Within DFT (PBEsol), Hg5STe4 (R3m) is found to have a D(E) averaged from about 0.2 eV below to about 0.2 eV above E_F of 0.061 states/eV per atom, a Hill shear modulus of 13.59 GPa, a polycrystalline Young's modulus (Hill) of 36.96 GPa, an elastic stiffness constant C11 of 66.36 GPa, an elastic stiffness constant C12 of 33.99 GPa and an elastic stiffness constant C13 of 30.47 GPa.
PdSr2 (I4/mcm, #140) was studied in DFT (PBEsol), where its D(E) averaged from about 0.2 eV below to about 0.2 eV above E_F equals 0.520 states/eV per atom.
Within r2SCAN meta-GGA, L11 CuPt is found to have a D(E) averaged from about 0.2 eV below to about 0.2 eV above E_F of 0.393 states/eV per atom, an average v_F of 7.969 10⁵ m/s, an orientationally averaged unscreened plasma frequency of 7.171 eV, an unscreened plasma energy in the basal plane of 8.020 eV, a ħω_p,c of 5.066 eV and a ρ × λ (directional average) of 8.303 10⁻¹⁶ Ω m².
Al3PtRu2 (Cmmm, #65) (1.5 GPa) was studied in r2SCAN meta-GGA, where its D(E) averaged from about 0.2 eV below to about 0.2 eV above E_F equals 0.217 states/eV per atom.
Within BEEF-vdW, Al5Ti3 (P4/mmm, #123) (at the lattice parameters of Ti3Pd5) is found to have a D(E) averaged from about 0.2 eV below to about 0.2 eV above E_F of 1.316 states/eV per atom.
Within HSE06 hybrid DFT, the (100) Ga2La5 surface (C2/c, #15) (8.0 Å thick film) is found to have a D(E) averaged from about 0.2 eV below to about 0.2 eV above E_F of 0.849 states/eV per atom.
Within DFT (PBEsol), WC-type hafnium monosulfide (P-6m2, #187) (+1.2% isotropic strain within the (11-20) plane) is found to have a D(E) averaged from about 0.2 eV below to about 0.2 eV above E_F of 0.061 states/eV per atom, an elastic strain energy of 4.354 meV atom⁻¹ and a direction-averaged in-plane stress σ_ip (positive for tension) of 3.566 GPa.
Ag2Al4MoNb (P-4m2, #115) (at the lattice parameters of NbMoCu2Al4) was studied in HSE12s, where its D(E) averaged from about 0.2 eV below to about 0.2 eV above E_F equals 0.382 states/eV per atom.
Within DFT (PBEsol), a (11-20)-oriented film of InMg2N (ca. 8 Å thick, in the ordered crystal's own setting, outermost In sites occupied by Tl) (remark: doubtful) is found to have a D(E) averaged from about 0.2 eV below to about 0.2 eV above E_F of 0.283 states/eV per atom.
Within DFT (PBEsol), tetragonal IrV is found to have a D(E) averaged from about 0.2 eV below to about 0.2 eV above E_F of 1.077 states/eV per atom and an average v_F of 4.528 10⁵ m/s.
Within DFT (PBEsol), AsPt5Y (P4/mmm, #123) is found to have a D(E) averaged from about 0.2 eV below to about 0.2 eV above E_F of 0.271 states/eV per atom, a Hill shear modulus of 67.46 GPa, a polycrystalline Young's modulus (Hill) of 182.0 GPa, an elastic stiffness constant C11 of 275.6 GPa, an elastic stiffness constant C12 of 184.0 GPa and an elastic stiffness constant C13 of 148.3 GPa.
Within TM, Ba2PdCu (Amm2) is found to have a D(E) averaged from about 0.2 eV below to about 0.2 eV above E_F of 0.704 states/eV per atom and an average v_F of 3.910 10⁵ m/s.
zirconium ditelluride (R-3m, #166) was studied in HSE06+D3(BJ), where its D(E) averaged from about 0.2 eV below to about 0.2 eV above E_F equals 0.202 states/eV per atom and its average v_F equals 5.924 10⁵ m/s.
Within rMS-RPBEl, Co2Mg3 (P-3m1) (on the lattice of Co2In3) is found to have a D(E) averaged from about 0.2 eV below to about 0.2 eV above E_F of 0.686 states/eV per atom, a spin polarization near the Fermi level of -36.32 % and a maximum local spin moment of 1.561 Bohr magnetons.
Within HSE06 hybrid DFT, Ca2LaNiSr (P4/mmm, #123) (-2.25% biaxial strain in (100), no Poisson relaxation) is found to have a D(E) averaged from about 0.2 eV below to about 0.2 eV above E_F of 0.532 states/eV per atom, an elastic strain energy of 9.100 meV atom⁻¹ and a direction-averaged in-plane stress σ_ip (positive for tension) of -1.834 GPa.
Within HSE06 hybrid DFT, β-diniobium carbide is found to have a D(E) averaged from about 0.2 eV below to about 0.2 eV above E_F of 0.324 states/eV per atom.
Within BLYP, Cd2CoSn (P63/mmc, #194) is found to have a D(E) averaged from about 0.2 eV below to about 0.2 eV above E_F of 0.348 states/eV per atom.
MoTe4Ti (P-6m2, #187) was studied in r²SCAN+rVV10, where its D(E) averaged from about 0.2 eV below to about 0.2 eV above E_F equals 0.231 states/eV per atom.
Br5Rb2Ti (P4/mmm, #123) was studied in DFT (PBEsol), where its D(E) averaged from about 0.2 eV below to about 0.2 eV above E_F equals 0.386 states/eV per atom, its spin polarization near the Fermi level equals 100 % and its maximum local spin moment equals 0.743 Bohr magnetons.
the (10-11) dibarium nitride surface (R-3m, #166) (13.4 Å thick film) was studied in DFT (PBEsol), where its D(E) averaged from about 0.2 eV below to about 0.2 eV above E_F equals 0.607 states/eV per atom.
V2PdCu (P4/mmm) (+4.5% shear strain between [001] and [110]) was studied in HSE06 hybrid DFT, where its D(E) averaged from about 0.2 eV below to about 0.2 eV above E_F equals 0.602 states/eV per atom, its average v_F equals 4.207 10⁵ m/s, its elastic strain energy equals 9.460 meV atom⁻¹ and its tangential stress equals 5.097 GPa.
Within LDA+SOC, PdTa (P4/nmm, #129) (+3% isotropic strain within the (001) plane) is found to have a D(E) averaged from about 0.2 eV below to about 0.2 eV above E_F of 0.650 states/eV per atom and an average v_F of 3.894 10⁵ m/s.
The (101) surface of Co4PdAl5 (P4/mmm) (5.5 Å film) was studied in r²SCAN+rVV10, where its D(E) averaged from about 0.2 eV below to about 0.2 eV above E_F equals 0.376 states/eV per atom, its spin polarization near the Fermi level equals 2.35 % and its maximum local spin moment equals 1.790 Bohr magnetons.
TiNb3Ga4 (Pmm2) (+3% biaxial strain in the (001) plane) was studied in r2SCAN meta-GGA, where its D(E) averaged from about 0.2 eV below to about 0.2 eV above E_F equals 0.446 states/eV per atom, its elastic strain energy equals 26.17 meV atom⁻¹ and its direction-averaged in-plane stress σ_ip (positive for tension) equals 8.081 GPa.
Within DFT (PBEsol), LaZnGa2Al4 (P4/mmm) is found to have a D(E) averaged from about 0.2 eV below to about 0.2 eV above E_F of 0.354 states/eV per atom.
Within DFT (PBEsol), the (001) V4W5 surface (C2/m, #12) (6.5 Å thick film) is found to have a D(E) averaged from about 0.2 eV below to about 0.2 eV above E_F of 1.319 states/eV per atom.
Hf3W2 (R-3m, #166) was studied in DFT (PBEsol), where its D(E) averaged from about 0.2 eV below to about 0.2 eV above E_F equals 0.884 states/eV per atom, its Hill shear modulus equals 75.57 GPa, its polycrystalline Young's modulus (Hill) equals 195.8 GPa, its elastic stiffness constant C11 equals 278.3 GPa, its elastic stiffness constant C12 equals 129.9 GPa and its elastic stiffness constant C13 equals 85.71 GPa.
Within MVS, a two-dimensional structure of S2Se2TaW is found to have a D(E) averaged from about 0.2 eV below to about 0.2 eV above E_F of 0.399 states/eV per atom.
Within HSE06 hybrid DFT, AgBrPbSe (P4/nmm, #129) is found to have a D(E) averaged from about 0.2 eV below to about 0.2 eV above E_F of 0.138 states/eV per atom.
GaN2NiTi4 (P-6m2, #187) was studied in WC, where its D(E) averaged from about 0.2 eV below to about 0.2 eV above E_F equals 0.732 states/eV per atom.
Within DFT-LDA, Ru (Fm-3m) is found to have a D(E) averaged from about 0.2 eV below to about 0.2 eV above E_F of 1.067 states/eV per atom and an average v_F of 6.840 10⁵ m/s.
Within DFT (PBEsol), C3Hf2Nb3Ti (R3, #146) is found to have a D(E) averaged from about 0.2 eV below to about 0.2 eV above E_F of 0.974 states/eV per atom.